Computed values

We ran r²SCAN+U on tetragonal CoGaAlO4 (#76) (absolute temperature 600 K) and found that its cubic-to-harmonic force ratio in percent at classical thermal displacements is 20, its percentage contribution of four-phonon processes to the scattering of heat-carrying phonons is 5 and its wave-like tunneling share of κ_L in percent is 7.